Computed values

Compound & Space group & Functional & Result \\
\hline
TaWGe & P6̄2m, no. 189 & DFT (r2SCAN) & conventional cell volume (9 atoms) 143.3 Å³ \\
MgIr2Sn2 & P-3m1 & MS0 & cell volume V (Z = 1) 92.34 Å³ \\
PbSi₂O₅ & C2, no. 5 & DFT (r2SCAN) & cell volume 231.2 Å³; number of atoms in the cell 16 \\
CsNaNpF₆ & P3̄1c, no. 163 & DFT (r2SCAN) & conventional cell volume 402.5 Å³; number of atoms in the cell 18 \\
CsNdMgTe₃ & Cmcm, no. 63 & DFT (PBE) & unit-cell volume (24 atoms) 979.4 Å³ \\
HgS & Pnma & rev-vdW-DF2 & unit cell volume 198.2 Å³; number of formula units Z 4 \\
MgPb₃S₃Se & R3m, no. 160 & DFT (r2SCAN) & unit cell volume (hexagonal axes) 600.6 Å³; number of formula units Z 3; volume per atom 25.02 Å³ \\
HgPNI2 & Amm2 & optB88-vdW & unit cell volume (Z = 2) 330.8 Å³ \\
Dy2ReC2 & Pnma & DFT (r2SCAN) & unit cell volume (Z = 4) 329.2 Å³ \\
Mg4CdSnS6 & P2/m & MACE-MPA-0 (machine-learned potential) & cell volume V (Z = 1) 234.9 Å³; volume per atom 19.57 Å³ \\
Cd4SSe2Te & P-4m2 & DFT (r2SCAN) & unit-cell volume (8 atoms) 235.8 Å³; volume per atom 29.47 Å³ \\
KSr₂LaFe₂Os₂O₁₂ & P4/mmm, no. 123 & r2SCAN+U & conventional cell volume (Z = 1) 242.0 Å³ \\
ScVO₄ & C2/m, no. 12 & r2SCAN+rVV10 & volume of the unit cell 299.3 Å³; number of atoms in the cell 24; volume per atom 12.47 Å³ \\
ZrAl & P4/mmm & DFT (r2SCAN) & unit-cell volume (Z = 1) 38.42 Å³ \\
NbRhPb & F4̄3m, no. 216 & DFT (r2SCAN) & volume of the conventional unit cell 244.0 Å³; number of formula units Z 4 \\
RuNbO₄ & I4₁md, no. 109 & DFT (r2SCAN) & volume of the conventional unit cell (24 atoms) 268.1 Å³ \\
FeWCl5 & C2/m & r2SCAN+U & conventional cell volume 696.1 Å³; number of formula units Z 4 \\
PbSi₅Ge₆ & P3m1, no. 156 & DFT (PBEsol) & unit-cell volume (Z = 1) 273.9 Å³ \\
ThOTe & P4/nmm, no. 129 & DFT (r2SCAN) & unit cell volume 146.4 Å³; number of atoms in the cell 6 \\
Zr5Ru19P12 & P-62m & DFT (r2SCAN) & conventional cell volume 512.6 Å³; number of formula units Z 1; volume per atom 14.24 Å³ \\
BaSrSmAgO₅ & Pmc2₁, no. 26 & DFT (r2SCAN) & unit cell volume (18 atoms) 275.2 Å³ \\
Nb₃CoNi₂Si₃ & P3m1, no. 156 & DFT (r2SCAN) & volume of the conventional unit cell (9 atoms) 134.5 Å³; volume per atom 14.94 Å³ \\
C₁₈H₄Cl₄As₄S₄ & P1̄, no. 2 & HSE06+D3 & unit cell volume 571.9 Å³; number of formula units Z 1 \\
SnBi & I-4m2 & DFT (LDA) & unit cell volume (Z = 2) 117.2 Å³; volume per atom 29.30 Å³ \\